Calculated properties

formula, symmetry, method, spectral reflectance R(λ) at 450 nm [%], spectral reflectance R(λ) at 550 nm [%], spectral reflectance R(λ) at 633 nm [%], spectral reflectance R(λ) at 650 nm [%]
Sc4GaTe2Se, #10, r²SCAN, 34, 34, 38, 38
CaYIrPd, #216, r²SCAN, 47, 61, 66, 66
Sc2PtAuGe2, #156, r²SCAN, 51, 49, 49, 48
ScHf5N5, #12, r²SCAN, 48, 56, 60, 60
ThPt2Ge2, #129, r²SCAN, 48, 45, 49, 50
LaAgGa2, #62, r²SCAN, 62, 60, 60, 60
Nb4Ge2CN, #164, r²SCAN, 53, 53, 60, 62
CaMg4Ag2, #136, r²SCAN, 79, 79, 78, 78